r2SCAN + spin-orbit coupling run on ZnAs₂ (space group P2₁/c) (remark: The undoped crystal's own electrons and holes change the coefficient by 10 μV/K or more up to 10¹⁸ per cm³ at 600 K and up to 10¹⁹ at 900 K, and the second set's often at heavier doping and lower temperature too. Those values hang on the gap, and on giving electrons and holes the same relaxation time. r2SCAN usually makes a gap too narrow. HSE06 gives these bands a gap of 0.91 eV) finished: undoped conductivity over relaxation time (300 K) = 8.4e-05 ×10¹⁸ per Ω m s, undoped conductivity over relaxation time (600 K) = 0.031 ×10¹⁸ per Ω m s, undoped conductivity over relaxation time (900 K) = 0.29 ×10¹⁸ per Ω m s
r2SCAN+U+rVV10 run on HgNi₂Br₆ (space group P3̄1m) finished: energy above hull = 26 meV/atom, density = 5.70 g/cm³, formation energy with spin-orbit coupling = -0.593 eV/atom
r²SCAN run on SrMg₄In₁₅ (space group P4/mmm) finished: field gradient Vzz (Sr) = 2.00 ×10²¹ V/m², field gradient's asymmetry (Sr) = 0.00, quadrupole coupling size (Sr) = 14.8 MHz, highest NQR line (Sr) = 2.46 MHz
r2SCAN+rVV10 run on In2ZrSe3 (space group P21/m) finished: exfoliation energy = 29.7 meV/Å², exfoliation energy without the dispersion term = 12.18 meV/Å²
r2SCAN+rVV10 run on C₁₂H₁₀Cl₂HgN₂ (space group P1̄) finished: distance to the next valence band = 0.11 eV
r2SCAN+rVV10 run on α-SnS (space group Pnma), T/K = 300 finished: median speed (heat carriers along the best direction) = 1.2 km/s, median lifetime (heat carriers along the best direction) = 8.4 ps
r²SCAN run on LiCa2ReN4 (space group P21/m) finished: electron mass (at 11° from c) = 0.69 m_e, electron mass (along b) = 0.77 m_e, electron mass (at 11° from the normal to the bc plane) = 2.2 m_e
r²SCAN run on LaMg₂Ni₃ (space group P6/mmm) finished: resistivity times mean free path along worst axis = 21.0 ×10⁻¹⁶ Ω m²